{"compound": "AuAgZnIn", "space_group": "F-43m", "method": "GGA-PBEsol", "density of states within about 0.2 eV of the Fermi level [states/eV per atom]": 0.211, "mean Fermi velocity [10⁵ m/s]": 13.70}
{"compound": "Ba2Mg4GaSn3", "space_group": "P-4m2", "system": "+1% [001] uniaxial strain", "method": "optB88-vdW", "density of states within about 0.2 eV of the Fermi level [states/eV per atom]": 0.370}
{"compound": "SnGe5C2", "space_group": "Cmm2", "method": "GGA-PBEsol", "density of states within about 0.2 eV of the Fermi level [states/eV per atom]": 0.209}
{"compound": "1T-TaSe2", "space_group": "P-3m1", "system": "+1.6% uniaxial strain along [11-20]", "method": "HSE06+D3(BJ)", "density of states within about 0.2 eV of the Fermi level [states/eV per atom]": 0.395, "mean Fermi velocity [10⁵ m/s]": 6.775, "energy relative to the unstrained cell [meV/atom]": 2.619, "uniaxial stress, positive in tension [GPa]": 2.564}
{"compound": "Mn7Ru", "space_group": "Im-3m", "method": "PBEsol+SOC", "density of states within about 0.2 eV of the Fermi level [states/eV per atom]": 1.573, "largest spin moment on one atom [μB]": 2.270, "largest orbital moment on one atom, in size [μB]": 0.034}
{"compound": "MoB2", "space_group": "Pmmn", "method": "r²SCAN", "density of states within about 0.2 eV of the Fermi level [states/eV per atom]": 0.188, "shear modulus (Hill average) [GPa]": 221.1, "Young's modulus (Hill average) [GPa]": 530.3, "Poisson's ratio (Hill average)": 0.199, "longitudinal speed of sound in a polycrystal [km/s]": 9.288, "transverse speed of sound in a polycrystal [km/s]": 5.694, "measured": "MoB2 (phase not stated): Young's modulus 569 GPa"}
{"compound": "Y4PdAu2Zn", "space_group": "R-3m", "method": "r²SCAN+SOC", "density of states within about 0.2 eV of the Fermi level [states/eV per atom]": 0.517}
{"compound": "AgCu2Ti", "space_group": "I-4m2", "method": "OFR2", "density of states within about 0.2 eV of the Fermi level [states/eV per atom]": 0.822, "mean Fermi velocity [10⁵ m/s]": 2.866}
{"compound": "V4NbGe4", "space_group": "I4/m", "method": "r²SCAN+SOC", "density of states within about 0.2 eV of the Fermi level [states/eV per atom]": 0.726}
{"compound": "Fe2CoAlC", "space_group": "P4/mmm", "system": "pressurized to 1.5 GPa", "method": "OFR2", "density of states within about 0.2 eV of the Fermi level [states/eV per atom]": 0.736, "spin polarisation near the Fermi level [%]": -45.64, "largest spin moment on one atom [μB]": 1.031}
{"compound": "Ta4VMn5", "space_group": "P4/mmm", "system": "-1% biaxial strain in the (001) plane", "method": "GGA-PBEsol", "density of states within about 0.2 eV of the Fermi level [states/eV per atom]": 0.301, "energy relative to the unstrained cell [meV/atom]": 4.788, "mean in-plane stress, positive in tension [GPa]": -5.784}
{"compound": "TiIrGe", "space_group": "P-6m2", "system": "-0.75% uniaxial strain along [0001]", "method": "v2-sregTM", "density of states within about 0.2 eV of the Fermi level [states/eV per atom]": 0.656, "mean Fermi velocity [10⁵ m/s]": 4.309}
{"compound": "Y3IrNi2Al3", "space_group": "P-62m", "system": "using the Y3IrPd2Al3 cell parameters", "method": "SCAN", "density of states within about 0.2 eV of the Fermi level [states/eV per atom]": 0.760}
{"compound": "HfMoSi2C4", "space_group": "P3m1", "system": "using the TiMoSi2C4 cell parameters", "method": "GGA-PBEsol", "density of states within about 0.2 eV of the Fermi level [states/eV per atom]": 0.303}
{"compound": "Ge7C", "space_group": "P-43m", "system": "+1.6% biaxial strain in the (111) plane", "method": "GGA-PBEsol", "density of states within about 0.2 eV of the Fermi level [states/eV per atom]": 0.098, "energy relative to the unstrained cell [meV/atom]": 5.524, "mean in-plane stress, positive in tension [GPa]": 2.786}
{"compound": "Hf2N", "space_group": "Pnnm", "system": "(010) face, 8.2 Å thick film", "method": "r²SCAN", "density of states within about 0.2 eV of the Fermi level [states/eV per atom]": 0.770}